{"formula": "β-TeO2", "sg": "No. 61", "case": "(010) surface, O termination above Te, O and O", "xc": "r2SCAN+rVV10", "tensile surface stress averaged over directions [N/m]": -0.1}
{"formula": "Cs2BaU2O7", "sg": "I4/mmm", "xc": "r2SCAN+U", "largest spin moment within a sphere [μB]": 0.85}
{"formula": "monoclinic KPu2SnCl8", "sg": "No. 10", "xc": "r2SCAN+U", "site moments (Pu) [μB]": 5.12}
{"formula": "amorphous Sr–Ti–O (20 at.% Sr, 20 at.% Ti and 60 at.% O)", "case": "substitutional C on the O site, mean across sites", "xc": "HSE06", "remark": "this method failed its lab check; a learned potential made the glass", "transition level above valence band (+2/+1) [eV]": 2.97, "transition level below conduction band (+2/+1) [eV]": 1.83, "transition level above valence band (+1/0) [eV]": 3.30, "transition level below conduction band (+1/0) [eV]": 1.51, "transition level above valence band (0/-1) [eV]": 3.66, "transition level below conduction band (0/-1) [eV]": 1.15}
{"formula": "BaO8Cl2", "sg": "Fddd", "case": "neutral O vacancy (3-fold site), 44-atom cell", "xc": "DD-RSH-CAM", "computed widest gap near the Fermi level [eV]": 9.925, "computed gap between filled and empty levels [eV]": 9.925}
{"formula": "La2Zn", "sg": "I4/mmm", "xc": "r²SCAN", "colour CIELAB (L*)": 85, "colour CIELAB (a*)": -4, "colour CIELAB (b*)": 1, "colour CIELAB (C*)": 4}
{"formula": "ZrVAs", "sg": "I4/mmm", "xc": "r²SCAN", "magnetic moment [μB/atom]": 0.00}
{"formula": "monoclinic Ba2Pd6BiTe", "sg": "No. 12", "xc": "r2SCAN+rVV10", "states at the Fermi level [per eV per atom]": 0.36}
{"formula": "YRu2As2", "sg": "I4/mmm", "case": "99Ru Mössbauer spectrum", "xc": "r²SCAN", "isomer shift against Ru metal (Ru) [mm/s]": -0.58, "quadrupole coupling (Ru) [mm/s]": -0.06, "field gradient Vzz (Ru) [×10²¹ V/m²]": -0.84, "field gradient's asymmetry (Ru)": 0.00}
{"formula": "cubic Li2Cu6ZrTiTe8", "sg": "No. 216", "xc": "PBEsol0", "median energy of the optical transitions [eV]": 5.646}
{"formula": "tetragonal Sc5Ru4Sn", "sg": "No. 123", "xc": "r²SCAN", "permittivity at 633 nm (ε1)": 2.6, "permittivity at 633 nm (ε2)": 16}
{"formula": "rhombohedral Rb3YI6", "sg": "No. 148", "xc": "TPSSh", "volume [Å³/atom]": 53.8}